First-principles data

We ran G₀W₀@r²SCAN on MAX-phase CGeV2 (start: r²SCAN) and found that its Fermi-level renormalisation factor Z from single-shot GW on r²SCAN is 0.66, its band narrowing at E_F from r2SCAN to G0W0 is 4 % and its r2SCAN+G0W0 occupied QP bandwidth is 13.96 eV.